First-principles data

crystal, symmetry, case, method, electronic heat capacity coefficient γ [mJ/(mol K²)]
rhombohedral Mn-Fe-Ni compound Mn2Fe4Ni, "R-3m, no. 166", "(0001) facet, 13.9-Å-thick slab", PBEsol+DMFT, 100.87